Calculated properties

At the r²SCAN level, the (110) facet of L12 TaCo₃ (outermost layer a half-occupied layer of Co, subsurface TaCo) shows an azimuthally averaged tensile surface stress of 1.5 N/m. At the r²SCAN level, Y₂GeO₅ (P2₁/c, no. 14) shows an effective mass of electrons at an angle of 18° to [101] of 0.48 m_0, a conduction-band effective mass along b of 0.51 m_0 and a conduction-band effective mass along the [101̄] axis of 0.55 m_0. At the r2SCAN+rVV10 with HSE06 band edges level, Sb on the Al site (Sb(Al)) in Sr₃AlSb₃ (Cmce, no. 64) (optimal growth conditions for forming the defect) shows a formation energy for E_F in the middle of the band gap of 1.49 eV. At the r²SCAN level, LuOs2 (P63/mmc) shows a Lu 5d PDOS at E_F (states/eV/Lu atom) of 0.40, a Lu 4f PDOS at E_F (states/eV/Lu atom) of 0.009 and an Os 5d PDOS at E_F (states/eV/Os atom) of 1.13. At the PET-MAD-S 1.6 (machine-learned potential) level, Ca₂Zn₇In (P4̄m2, no. 115) shows a Hill shear modulus of 22.68 GPa, an E_VRH of 59.96 GPa, a C11 of 89.11 GPa, a C12 of 27.95 GPa, a C13 of 49.35 GPa and a C33 of 75.11 GPa. According to r2SCAN+U, Ba₂CrAmO₆ (Fm3̄m, no. 225) has an energy above hull (E_hull) of 24 meV per atom, a ρ_calc of 7.82 g/cm³ and a formation enthalpy with spin-orbit coupling of -2.953 eV atom⁻¹. According to r²SCAN, LaIrH₆ (R3̄m, no. 166) has an electron effective mass m* of 0.73 m_0. According to SevenNet-0 (machine-learned potential), Ru₄NiPt₃P₄ (P4̄3m, no. 215) has a formation enthalpy of -0.48 eV atom⁻¹. According to rVV10, C2H8ClN5O (P-1) (remark: doubtful) has an orientationally averaged effective hole mass (harmonic average) of 3.674 m_0. At the r²SCAN level, Nb₆CrGa (Pm3̄, no. 200) shows a C11 of 315 GPa, a C12 of 94.8 GPa and a C44 of 71.3 GPa. At the r2SCAN with spin–orbit coupling level, holes in 2H-MoS2 (P63/mmc) (remark: The undoped crystal's own electrons and holes change the coefficient by 10 μV/K or more up to 10¹⁸ per cm³ at 900 K, and the second set's often at heavier doping and lower temperature too. Those values hang on the gap, and on giving electrons and holes the same relaxation time. r2SCAN usually makes a gap too narrow. HSE06 gives these bands a gap of 1.46 eV) shows a maximum PF/τ at room temperature of 3.7 ×10¹⁰ W/(m K² s), a maximum PF/τ at 600 K of 11 ×10¹⁰ W/(m K² s) and a maximum PF/τ at 900 K of 19 ×10¹⁰ W/(m K² s). At the r²SCAN level, Ti3CuO (Cmcm) shows a width of the energy range where the principal components of Re ε differ in sign of 0.00 eV and a ⟨ε_2^inter⟩ (800–2500 nm) of 34. According to r²SCAN, La2Au4Ga3Sn (P-4m2) has an avg. Bader charge (La) of 1.65 e, an avg. Bader charge (Au) of -1.12 e, an avg. Bader charge (Ga) of 0.29 e and an avg. Bader charge (Sn) of 0.32 e. According to r²SCAN, Ti₅Mn₄Ag (P4/mmm, no. 123) has a CIE 1976 lightness of 78, a CIELAB a* of -1, a CIE b* of 2 and a chroma (C*_ab) of 3. At the BLYP level, LaCoGe₃ (I4mm, no. 107) shows a longitudinal sound velocity of 4.38 km s⁻¹, a shear wave velocity of 2.46 km s⁻¹ and a Debye temperature (Θ_D) of 299 K. At the SevenNet-l3i5 (machine-learned potential) level, neutral Al on the Ga site (Al(Ga)) in GaAl₂N₃ (P4/nmm, no. 129) (vs. pure elements, 48 atoms/cell) shows a formation energy E_f of -2.62 eV.